## monoclinic Ba8SrPd4 in No. 12
r2SCAN results
first-neighbor distance r(Ba–Pd): 3.17 Å
first-neighbor distance r(Ba–Sr): 4.61 Å